First-principles data

1. InTi<sub>3</sub>Zr<sub>3</sub>Hf (space group P3m1, #156), 2 + 2 superlattice: mBEEF (remark: doubtful: it includes the strain energy of another functional's geometry) ΔE<sub>f</sub> -0.05 eV atom⁻¹